Calculated properties

r2SCAN+rVV10 run on LuNO₅H₂ in P2₁ finished: V/N = 9 Å3/atom
HSE run on beta-B2O3 in Cmc21, B vacancy finished: (1+/2+) charge transition level above the VBM = 0.54 eV, (1+/2+) charge transition level below the CBM = 10.10 eV, (0/1+) charge transition level above the VBM = 1.50 eV, (0/1+) charge transition level below the CBM = 9.14 eV, (2−/0) charge transition level above the VBM = 2.36 eV, (2−/0) charge transition level below the CBM = 8.27 eV